Simulation summary

Task: estimate the r2SCAN+rVV10 result for La2Hf2O5Te2 in I4/mmm.
Answer: vib. entropy (50 K) 34 J/(mol K), vib. entropy (100 K) 103 J/(mol K), vib. entropy (200 K) 224 J/(mol K), vib. entropy (298 K) 314 J/(mol K), vib. entropy (600 K) 488 J/(mol K) and vib. entropy (1000 K) 625 J/(mol K)

Task: estimate the DFT-r2SCAN result for Al₆Ni₅ in No. 71.
Answer: E_hull 24 meV/atom, cohesive energy (E_coh) 4.71 eV per atom, density of states at the Fermi level 0.41 per eV per atom, γ_bare 10.7 mJ/(mol K²) and density 5.50 g cm⁻³

Task: estimate the PBEsol+DMFT result for CaLuRh2 in Cmmm (remark: doubtful: the k-mesh, or the interpolation on it, may be too coarse).
Answer: coefficient of the T-linear term in the electronic heat capacity 2.688 mJ/(mol K²)

Q: What does r2SCAN+rVV10 give for ytterbium oxychloride (YbOCl) in No. 166?
A: The vib. entropy (50 K) is 6.3 J/(mol K), the vib. entropy (100 K) is 22.8 J/(mol K), the vib. entropy (200 K) is 54.6 J/(mol K), the vib. entropy (298 K) is 78.6 J/(mol K), the vib. entropy (600 K) is 126.9 J/(mol K) and the vib. entropy (1000 K) is 164.1 J/(mol K).

Q: What does DFT-r2SCAN give for Ga₄Ni₃Sr₃ in No. 160?
A: The E_hull is 0.0 meV/atom, the cohesive energy (E_coh) is 3.54 eV per atom, the density of states at the Fermi level is 0.25 per eV per atom, the γ_bare is 5.9 mJ/(mol K²) and the density is 5.60 g cm⁻³.

Q: What does DFT-r2SCAN give for Zn₆Au₃Pd in No. 11?
A: The E_hull is 29 meV/atom, the cohesive energy (E_coh) is 2.58 eV per atom, the density of states at the Fermi level is 0.26 per eV per atom, the γ_bare is 6.0 mJ/(mol K²), the density is 12.04 g cm⁻³ and the spin-orbit-corrected formation energy per atom is -0.269 eV per atom.

Q: What does r2SCAN, quasi-harmonic to first order, at constant pressure, with the electrons' part, if any give for Ti₄ZnN₃ in No. 194?
A: The r2SCAN-calculated heat capacity Cp at 300 K is 159.2 J/(mol K).

Task: estimate the r2SCAN+U result for WSrF₆ in No. 2.
Answer: heat capacity C_v at 50 K 46.4 J/(mol K), heat capacity C_v at 100 K 96.0 J/(mol K), heat capacity C_v at 200 K 147.2 J/(mol K), heat capacity C_v at 298 K 169.6 J/(mol K), heat capacity C_v at 600 K 191.2 J/(mol K) and heat capacity C_v at 1000 K 196.0 J/(mol K)

Task: estimate the DFT-r2SCAN result for CuPd₆Nb in No. 123.
Answer: E_hull 1 meV/atom, cohesive energy (E_coh) 4.67 eV per atom, density of states at the Fermi level 0.70 per eV per atom, γ_bare 13.12 mJ/(mol K²) and density 11.18 g cm⁻³

Q: What does DFT-r2SCAN give for ScNbB4 in Immm?
A: The E_hull is 16 meV/atom, the cohesive energy (E_coh) is 6.83 eV per atom, the density of states at the Fermi level is 0.13 per eV per atom, the γ_bare is 1.80 mJ/(mol K²) and the density is 5.30 g cm⁻³.

Q: What does DFT-r2SCAN give for NiNb₃ in No. 223?
A: The min. optical phonon freq. at Γ (imag. as negative) is 119.8 1/cm, the isotropically averaged linear thermal expansion coefficient (TEC) at 300 K is 6.713 ppm/K, the average Grüneisen parameter at 300 K is 1.548, the constant-pressure heat capacity (Cp) at 300 K is 98.60 J/(mol K) and the entropy at 298.15 K is 136.96 J/(mol K).

Task: estimate the DFT-r2SCAN result for Rb₂GeSi₃O₉ in No. 176.
Answer: heat capacity C_v at 50 K 48 J/(mol K), heat capacity C_v at 100 K 110 J/(mol K), heat capacity C_v at 200 K 198 J/(mol K), heat capacity C_v at 298 K 252 J/(mol K), heat capacity C_v at 600 K 327 J/(mol K) and heat capacity C_v at 1000 K 356 J/(mol K)

Q: What does DFT-r2SCAN give for Ga₄MnCa in No. 51?
A: The E_hull is 118 meV/atom, the cohesive energy (E_coh) is 3.06 eV per atom, the density of states at the Fermi level is 0.41 per eV per atom, the γ_bare is 5.76 mJ/(mol K²) and the density is 5.69 g cm⁻³.

Task: estimate the DFT-r2SCAN result for Nb₄SiC₂ in No. 63.
Answer: E_hull 53 meV/atom, cohesive energy (E_coh) 7.18 eV per atom, density of states at the Fermi level 0.36 per eV per atom, γ_bare 5.88 mJ/(mol K²) and density 7.37 g cm⁻³

Q: What does r2SCAN, harmonic, at constant volume give for AlFeSi in No. 43?
A: The C_V(298 K) from r2SCAN harmonic phonons is 63.6 J/(mol K).

Task: estimate the DFT-r2SCAN result for Co₈MnMg₃ in No. 160.
Answer: E_hull 29 meV/atom, cohesive energy (E_coh) 3.86 eV per atom, density of states at the Fermi level 0.65 per eV per atom, γ_bare 18.5 mJ/(mol K²) and density 6.38 g cm⁻³